Calculated properties

compound; space group; case; functional; remark; result
magnesium germanium nitride; Cm; Ce(Mg) center, Wyckoff position 2a (0.25, 0, 0.75); r2SCAN with HSE06 band edges; further charges may be stable; full width at half maximum of the emission band at 300 K for electron capture at charge +2 0.49 eV
wurtzite cadmium(II) sulfide; -; Cd(i) center; r2SCAN+rVV10 with HSE06 band edges; further charges may be stable; FWHM at 300 K of the luminescence from hole capture by a centre of charge +1 0.40 eV
Ca5Ge3O11; P-1; Li(Ca) center, 2i Wyckoff site with reduced coordinates (0.07, 0.45, 0.75); r2SCAN with HSE06 band edges; -; full width at half maximum of the emission band at 300 K for electron capture at charge 0 0.70 eV
Ba3HfF10; Cmcm; K(Ba) center, crystallographic site 4c, frac. coords. [0, 0.11, 0.25]; r2SCAN with HSE06 band edges; further charges may be stable; full width at half maximum of the emission band at 300 K for electron capture at charge 0 1.04 eV